BaIn2Se4 (No. 70), Fe replacing In, site 32h at 0.09 0.3 0.25, in the growth that favours it most | r2SCAN+rVV10 with HSE06 band edges (remark: further charges may be stable) | defect formation energy at the valence band maximum (q = +2): 0.71 eV | defect formation energy at the valence band maximum (q = +1): 0.18 eV | defect formation energy at the valence band maximum (q = 0): 0.36 eV | defect formation energy at the valence band maximum (q = -1): 2.16 eV | defect formation energy at the valence band maximum (q = -2): 5.38 eV
GaN, interstitial N, in the growth that favours it most | r2SCAN with HSE06 band edges | defect formation energy at the valence band maximum (q = +3): 3.44 eV | defect formation energy at the valence band maximum (q = +2): 3.36 eV | defect formation energy at the valence band maximum (q = +1): 3.71 eV | defect formation energy at the valence band maximum (q = 0): 5.71 eV | defect formation energy at the valence band maximum (q = -1): 8.33 eV
titanite-type CaGe2O5 (No. 15), vacant O site, site 4e at 0 0.07 0.25, in the growth that favours it most | r2SCAN with HSE06 band edges (remark: further charges may be stable) | defect formation energy at the valence band maximum (q = +2): -3.99 eV | defect formation energy at the valence band maximum (q = +1): -1.01 eV | defect formation energy at the valence band maximum (q = 0): 1.80 eV | defect formation energy at the valence band maximum (q = -1): 5.94 eV | defect formation energy at the valence band maximum (q = -2): 10.07 eV
BeP2 (No. 15), C replacing P, site 8f at 0.17 0.06 0.92, in the growth that favours it most | r2SCAN with HSE06 band edges | defect formation energy at the valence band maximum (q = 0): 2.24 eV | defect formation energy at the valence band maximum (q = -1): 2.46 eV